When tetragonal FeK2P2O7 (001) (P-42_1m, tetragonal) (terminated by 2 K over 2 O) is calculated with r2SCAN+U, the tensile surface stress τ averaged over in-plane directions is -0.4 N/m.

We ran r²SCAN on tetragonal MgCaBa4 (100) (P4/mmm, tetragonal) (terminated by a half layer of Ba2Mg over Ba2Ca) and found that its tensile surface stress τ averaged over in-plane directions is 0.1 N/m.